Sr3MoN4 in C2/c by r²SCAN shifted to the HSE06 gap => 589 nm index of refraction with vibration direction approximately normal to (100) 2.37, RI at 589 nm (4° from the c axis) 2.38, index of refraction for b-polarized light (589 nm) 2.42
Ti6Zn5Al in Cmmm, no. 65 by r²SCAN => formation energy per atom -0.24 eV per atom
CsRbYb2P2 in P4mm, no. 99 by r²SCAN+rVV10 => me* (∥ ab) 0.44 mₑ, electron effective mass along the c axis 0.72 mₑ
AcPtAl4Si2 in P4/mmm, no. 123 by r²SCAN => Si-site field-gradient asymmetry parameter 0.00
Rb2SiTe3 in C2/m, no. 12 by r²SCAN+rVV10 => formation energy relative to the convex hull 10 meV per atom, atomization energy per atom 3.12 eV per atom, ρ_calc 4.01 g/cm^3, DFT+SOC formation energy -0.786 eV per atom
W2Ir5Pt in Amm2, no. 38 by r²SCAN => imaginary part of the interband dielectric function at 0.5 eV 111, imaginary part of the interband dielectric function at 0.75 eV 58, imaginary part of the interband dielectric function at 1 eV 37, imaginary part of the interband dielectric function at 1.25 eV 34, imaginary part of the interband dielectric function at 1.5 eV 29, imaginary part of the interband dielectric function at 2 eV 29
ZrZnCu4 in F-43m, on the lattice of ZrAuCu4 by HSE => frequency of the lowest Γ-point optical mode (negative values denote imaginary frequencies) 96.71 cm-1
BeCd4S5 in I-4, no. 82, 1 GPa by GGA-PBEsol => frequency of the lowest Γ-point optical mode (negative values denote imaginary frequencies) 61.51 cm-1, ε∞ (isotropic average) 6.208, mean long-wavelength refractive index 2.491, birefringence Δn (ne − no) 0.009
Al4SnO7 in Pmn21, no. 31, antisite Sn on the Al sublattice, crystallographic site 4b, atomic coordinates (0.24, 0.67, 0.01) by r²SCAN with HSE06 band edges => trap level Et − Ev (+1/-1) 2.64 eV, trap depth Ec − Et (+1/-1) 2.03 eV
alpha-As, electrons in the conduction band by r²SCAN + spin-orbit coupling (remark: The undoped crystal's own electrons and holes change the coefficient by 10 μV/K or more up to 10²⁰ per cm³ at 300 K, up to 10²¹ at 600 K and up to 10²¹ at 900 K, and the second set's often at heavier doping and lower temperature too. Those values, of which some even have their sign reversed, hang on the overlap, and on giving electrons and holes the same relaxation time. r2SCAN can close a real gap. HSE06 gives these bands no gap) => Seebeck coefficient at 900 K and a carrier concentration of 1e+18 cm⁻³ 17 μV/K, Seebeck coefficient at 900 K and a carrier concentration of 1e+19 cm⁻³ 16 μV/K, Seebeck coefficient at 900 K and a carrier concentration of 1e+20 cm⁻³ 12 μV/K, Seebeck coefficient at 900 K and a carrier concentration of 1e+21 cm⁻³ -56 μV/K
VCrNi8 in P4/m, no. 83, -2.4% equibiaxial strain in (001) by r²SCAN => lattice parameter a 5.420 Å, unit cell dimension c 3.551 Å, ρ_calc 9.113 g/cm^3, average nearest-neighbor distance ⟨dNN⟩ 2.411 Å, d_min(Cr–first shell) 2.406 Å, longest Cr bond length in the first coordination shell 2.461 Å
Co3GaSn5 in C2/m, no. 12 by r²SCAN => spin contribution to the total magnetic moment with SOC 1.19 μB per formula unit
Pd4AgAu in P2/c, no. 13 by r²SCAN => formation energy per atom -0.03 eV per atom
Sc5CAs2 in Pbam, no. 55 by r²SCAN => wavelength of the dip in R(λ) 560 nm, R_min at the reflectivity dip 28 %
NaH2AsO4·H2O in P212121, no. 19 by r²SCAN => absolute value of eQV_zz/h at the arsenic nucleus 75.7 MHz, highest nuclear quadrupole resonance frequency of arsenic 41.3 MHz
Pr3WO6(BO3) in P63, no. 173 by r²SCAN => maximum Pockels coefficient r_max 2.35 pm/V, largest product of the cubed refractive index and the Pockels coefficient 20.2 pm/V, maximum electro-optic figure of merit n³r/ε (ε along the field) 1.21 pm/V
Hf3NiSi3 in C2/m by r²SCAN => DOS at the Fermi level (SOC included) 0.37 per eV per atom, atomisation energy per atom including spin-orbit effects 6.12 eV per atom
KNaTiO3 in C2/c, no. 15, T = 300 K by r²SCAN => percentage ratio of third-order to harmonic forces under classical thermal sampling 17, percent 4-phonon contribution to τ⁻¹ of heat-carrying phonons 15, percent of lattice heat conduction due to interband phonon tunneling 10
IrPt6Zn in C2/m, no. 12 by r²SCAN => net magnetic moment μ 0.10 μ_B/atom
La2Pt4Al3Ge in P-4m2, no. 115 by r²SCAN (remark: metallic, and in good metals electrons carry most of the heat) => ratio of bulk modulus to shear modulus 6.05, vl 3.88 km/s, vt 1.43 km/s, average speed of sound 1.62 km/s, Debye temperature TD 180 K, theoretical minimum κL 0.52 W/(m K)
TaCo4Al3 in I4/mmm, no. 139 by r²SCAN => net magnetic moment μ 0.28 μ_B/atom
La2RhPd3Sn2 in P3m1 by r²SCAN => real dielectric function ε1(633 nm) -1.0, imaginary part of the dielectric constant at a wavelength of 633 nm 11
Ba2CaTeO6 in Fm-3m, at 600 K by r²SCAN => lattice thermal conductivity 1.6 W/(m K), isotope-pure lattice thermal conductivity (LTC) 1.6 W/(m K), phonon thermal conductivity κph in grains of size 100 nm 1.5 W/(m K), thermal diffusivity of the lattice 0.63 mm²/s, constant-volume heat capacity 2.61 MJ/(m³ K), anharmonic phonon line width in % of frequency (heat-capacity-weighted average) 6.8
Ga2AlN3 in Imm2, no. 44, C at the N position, 4d (0, 0.16, 0.76), growth limit minimizing the defect's ΔHf by r²SCAN with HSE06 band edges => energy of defect formation with the Fermi level at the gap centre 2.34 eV
In2Se in P-3m1 by r²SCAN+rVV10 => shear modulus μ 18 GPa, elastic modulus (E) 47 GPa
Zn2InAsN4 in Pmn21, no. 31 by PET-MAD-S 1.6 (machine-learned potential) => formation energy per atom -0.16 eV per atom
MnGe2 in C2/m, no. 12 by r²SCAN => ρ_calc 6.82 g/cm^3
Al(100) on a ScAlCO(01-12) substrate by r²SCAN+rVV10 (remark: this method failed a lab check: work of separation) => work of separation 1.15 J/m2
IrRh in P-6m2 by MACE-MPA-0 (machine-learned potential) (remark: without LO-TO splitting) => top zone-centre optical mode 221 cm-1
Y3ScC2Se2 in P3m1, no. 156 by PET-OMat-S (machine-learned potential) => frequency of the lowest Γ-point optical mode (negative values denote imaginary frequencies) 66.69 cm-1
LaSbO3 in R3m, no. 160 by r²SCAN => VB1–VB2 splitting 0.02 eV
Co4Rh5Zn in P4/mmm, no. 123, -1% axial strain in the [100] direction by GGA-PBEsol => unit cell dimension c 17.82 Å, ρ_calc 11.08 g/cm^3, average nearest-neighbor distance ⟨dNN⟩ 2.541 Å, d_min(Co–first shell) 2.518 Å, longest Co bond length in the first coordination shell 2.632 Å, average transverse strain 0.254 %